| crystal | symmetry | theory | mean Bader charge (Pt) [e] | mean Bader charge (H) [e] | mean Bader charge (C) [e] | mean Bader charge (O) [e] | mean Bader charge (F) [e] |
|---|---|---|---|---|---|---|---|
| C₃₀H₂F₂₀O₄Pt | P1̄, no. 2 | r2SCAN+rVV10 | 1.05 | 0.09 | 0.54 | -1.09 | -0.66 |